With r²SCAN, we obtain for Au3GaSn [C2/m, No. 12] a colour parameter L* of 89, a CIELAB red-green coordinate a* of 0.00, a CIELAB b* (+ yellow, − blue) of 0.00 and a chroma (C*_ab) of 0.00.